Computed values

With r2SCAN, we obtain for triclinic C₄CoHgN₄SSe₃ in P1, No. 1 (on the lattice of CdHgC4N4Se3S) a maximum spin magnetic moment on a single atom of 2.494 μ_B.
With r2SCAN shifted to the HSE06 gap+SOC, we obtain for Bi3O3(PO4) in C2/m a RI at 589 nm (along b) of 2.26, a principal refractive index at 589 nm (5° from a) of 2.35 and a 589 nm index of refraction with vibration direction nearly normal to (001) of 2.36.
With r2SCAN+rVV10, we obtain for monoclinic C₈H₁₀O₈P₂U in P2₁/c, No. 14 an energy offset between the first and second valence bands of 0.14 eV.
With r2SCAN, we obtain for orthorhombic BaGe₂O₇Zn₂ in Cmcm, No. 63 an atomic volume of 15.2 Å3/atom.
Calculations on tetragonal FeRuSi₂Y₂ in P4̄m2, No. 115 with r2SCAN yield a formation energy per atom of -0.69 eV per atom.
With r2SCAN+rVV10, we obtain for hexagonal C₆H₆N₉Na₃O₃ in P6̄2c, No. 190 a DOS effective mass m_d* of the conduction band of 15 m_e, an effective density of states in the conduction band at 300 K of 1.5e+21 cm^-3, a CB1–CB2 separation of 0.00 eV, a m_h* of 13 m_e, a m*_DOS,h of 13 m_e and a VB effective density of states at 300 K of 1.1e+21 cm^-3.
With r2SCAN+rVV10, we obtain for the I4/mmm TiGa₃(001)/Fm3̄m Au(100) interface, lattice match 2 a W_sep of 2.94 J m-2, a closest atomic contact across the interface of 2.58 Å and a contact potential across the interface of -0.776 eV.
With r2SCAN+SOC, we obtain for triclinic Bi₂La₄O₉ in P1, No. 1 a r2SCAN+SOC band gap of 2.76 eV.
Calculations on tetragonal Ag₂MgSiTe₄ in I4̄2m, No. 121 with HSE06 yield a calculated band gap E_g of 1.43 eV.
Calculations on rhombohedral Al₈Be₂O₁₆Si in R3m, No. 160 with r2SCAN yield a calculated band gap E_g of 5.95 eV.
Calculations on P on the O site in non-crystalline O₇₁.₄₃Ta₂₈.₅₇ (mean over sites) with HSE06 (remark: this method missed its lab check; a learned potential made the glass; only 2 of 6 sites gave a value) yield a vertical charge transition level above the VBM, charge +1 to 0 of 4.73 eV and an energy separation from the vertical +1 → 0 level up to the conduction band edge of 0.10 eV.
Calculations on cubic O₇TiV₂ in Pa3̄, No. 205 with r2SCAN with the gap of HSE06, with independent particles yield a film extinction coefficient at 248 nm of 1.35 and a n_film(248 nm) of 2.51.